First-principles data

1. RuAuZn (P4/nmm): r²SCAN interband part of Im ε(ω) at a photon energy of 3 eV 19, interband part of Im ε(ω) at a photon energy of 5 eV 7.0
2. monoclinic Ca₂PdAg₆ (C2/m): r²SCAN interband part of Im ε(ω) at a photon energy of 0.5 eV 63, interband part of Im ε(ω) at a photon energy of 0.75 eV 57, interband part of Im ε(ω) at a photon energy of 1 eV 31, interband part of Im ε(ω) at a photon energy of 1.25 eV 20, interband part of Im ε(ω) at a photon energy of 1.5 eV 15, interband part of Im ε(ω) at a photon energy of 2 eV 6.5
3. tetragonal Fe₈Co (I4/mmm): r²SCAN interband part of Im ε(ω) at a photon energy of 0.5 eV 26, interband part of Im ε(ω) at a photon energy of 0.75 eV 17, interband part of Im ε(ω) at a photon energy of 1 eV 18, interband part of Im ε(ω) at a photon energy of 1.25 eV 19, interband part of Im ε(ω) at a photon energy of 1.5 eV 19, interband part of Im ε(ω) at a photon energy of 2 eV 19
4. tetragonal Rh₂MnSi (P4/mmm): r²SCAN interband part of Im ε(ω) at a photon energy of 3 eV 15, interband part of Im ε(ω) at a photon energy of 5 eV 7.5
5. Mg8NiIn5 (I-4): r²SCAN interband part of Im ε(ω) at a photon energy of 3 eV 6.7, interband part of Im ε(ω) at a photon energy of 5 eV 1.5
6. quadruple perovskite PrCu₃Mn₄O₁₂ (Im3̄): r²SCAN+U interband part of Im ε(ω) at a photon energy of 3 eV 6.1, interband part of Im ε(ω) at a photon energy of 5 eV 6.0
7. orthorhombic SrPdGa₂Ge (Cmcm): r²SCAN interband part of Im ε(ω) at a photon energy of 0.5 eV 24, interband part of Im ε(ω) at a photon energy of 0.75 eV 34, interband part of Im ε(ω) at a photon energy of 1 eV 39, interband part of Im ε(ω) at a photon energy of 1.25 eV 30, interband part of Im ε(ω) at a photon energy of 1.5 eV 23, interband part of Im ε(ω) at a photon energy of 2 eV 16
8. Y8SiBi3Te4 (R-3m): r²SCAN+rVV10 interband part of Im ε(ω) at a photon energy of 3 eV 8.2, interband part of Im ε(ω) at a photon energy of 5 eV 9.8
9. orthorhombic Y₂CoIrSi₄ (Amm2): r²SCAN interband part of Im ε(ω) at a photon energy of 0.5 eV 72, interband part of Im ε(ω) at a photon energy of 0.75 eV 37, interband part of Im ε(ω) at a photon energy of 1 eV 26, interband part of Im ε(ω) at a photon energy of 1.25 eV 17, interband part of Im ε(ω) at a photon energy of 1.5 eV 15, interband part of Im ε(ω) at a photon energy of 2 eV 13
10. Y4NiTe2Se (P2/m): r²SCAN+rVV10 interband part of Im ε(ω) at a photon energy of 3 eV 8.1, interband part of Im ε(ω) at a photon energy of 5 eV 9.6
11. orthorhombic La₂Ni₂Ga (Immm): r²SCAN interband part of Im ε(ω) at a photon energy of 0.5 eV 54, interband part of Im ε(ω) at a photon energy of 0.75 eV 48, interband part of Im ε(ω) at a photon energy of 1 eV 38, interband part of Im ε(ω) at a photon energy of 1.25 eV 32, interband part of Im ε(ω) at a photon energy of 1.5 eV 29, interband part of Im ε(ω) at a photon energy of 2 eV 25
12. monoclinic Sc₄GeAsS₂ (P2/m): r²SCAN interband part of Im ε(ω) at a photon energy of 0.5 eV 3.3, interband part of Im ε(ω) at a photon energy of 0.75 eV 4.6, interband part of Im ε(ω) at a photon energy of 1 eV 6.4, interband part of Im ε(ω) at a photon energy of 1.25 eV 8.2, interband part of Im ε(ω) at a photon energy of 1.5 eV 9.7, interband part of Im ε(ω) at a photon energy of 2 eV 12
13. monoclinic BaIn₄ (C2/m): r²SCAN interband part of Im ε(ω) at a photon energy of 3 eV 15, interband part of Im ε(ω) at a photon energy of 5 eV 3.1
14. tetragonal BaZn₂Ge₂ (I4/mmm): r²SCAN interband part of Im ε(ω) at a photon energy of 3 eV 18, interband part of Im ε(ω) at a photon energy of 5 eV 6.5
15. rhombohedral Eu₂PI (R3̄m): r²SCAN+rVV10 interband part of Im ε(ω) at a photon energy of 0.5 eV 15, interband part of Im ε(ω) at a photon energy of 0.75 eV 9.3, interband part of Im ε(ω) at a photon energy of 1 eV 5.3, interband part of Im ε(ω) at a photon energy of 1.25 eV 2.4, interband part of Im ε(ω) at a photon energy of 1.5 eV 1.9, interband part of Im ε(ω) at a photon energy of 2 eV 2.5
16. MAX-phase Sc₂GaC: r²SCAN interband part of Im ε(ω) at a photon energy of 0.5 eV 15, interband part of Im ε(ω) at a photon energy of 0.75 eV 18, interband part of Im ε(ω) at a photon energy of 1 eV 26, interband part of Im ε(ω) at a photon energy of 1.25 eV 18, interband part of Im ε(ω) at a photon energy of 1.5 eV 19, interband part of Im ε(ω) at a photon energy of 2 eV 13